r²SCAN+rVV10 gives Tl<sub>3</sub>InBr<sub>6</sub> (space group P2<sub>1</sub>/c) a unit cell volume of 664.8 Å³ and a number of atoms in the cell of 20.
EAM (force field) gives FeCoPtNi (space group Pmmm) a cell volume (Z = 1) of 46.92 Å³.
LDA predicts that NiAs-type SnCu (space group P6<sub>3</sub>/mmc) has a unit cell volume (4 atoms) of 71.36 Å³ and a volume per atom of 17.84 Å³.
MACE-MPA-0 (machine-learned potential) gives Cd<sub>4</sub>Zn<sub>2</sub>S<sub>3</sub>Se<sub>3</sub> (space group P3m1) a volume of the conventional unit cell (Z = 1) of 312.5 Å³.
MACE-MPA-0 (machine-learned potential) gives Pb<sub>5</sub>C<sub>4</sub>Ge (space group R3m) a conventional cell volume (hexagonal axes, Z = 3) of 630.1 Å³.
MACE-MPA-0 (machine-learned potential) predicts that CrFeSeTe (space group P3m1) has a unit cell volume of 77.54 Å³, a number of atoms in the cell of 4 and a volume per atom of 19.38 Å³.
r²SCAN gives TaSi3C4 (space group P3m1) a unit cell volume (Z = 1) of 90.36 Å³.
PBEsol predicts that titanium monosilicide (space group P6<sub>3</sub>/mmc) has a unit-cell volume (Z = 2) of 80.16 Å³.
rev-vdW-DF2 gives HgCd<sub>3</sub>STe<sub>3</sub> (space group R3m) a unit-cell volume (hexagonal axes) of 811.5 Å³ and a number of formula units Z of 3.
r²SCAN+rVV10 predicts that In<sub>3</sub>SnBr<sub>5</sub> (space group P2<sub>1</sub>2<sub>1</sub>2<sub>1</sub>) has a cell volume V of 1133 Å³ and a number of formula units Z of 4.
r²SCAN gives Sc4Mg3Ag3 (space group P4mm) a unit cell volume of 1669 Å³, a number of atoms in the cell of 80 and a volume per atom of 20.86 Å³.
PBEsol predicts that Y<sub>2</sub>Sc<sub>2</sub>InN<sub>5</sub> (space group C2/m) has a unit cell volume (Z = 2) of 254.9 Å³.
revPBE predicts that selenium (space group C2/m) has a conventional cell volume of 143.1 Å³ and a number of atoms in the cell of 6.
PET-OMat-S (machine-learned potential) predicts that Rb<sub>2</sub>GeBr<sub>2</sub>I<sub>2</sub> (space group I4/mmm) has a cell volume of 580.9 Å³ and a number of atoms in the cell of 14.
PBEsol predicts that CsGeO6I (space group P312) has a unit cell volume of 150.9 Å³ and a number of formula units Z of 1.
r²SCAN+rVV10 predicts that PtWSe<sub>4</sub> (space group P3m1) has a cell volume (6 atoms) of 130.7 Å³ and a volume per atom of 21.78 Å³.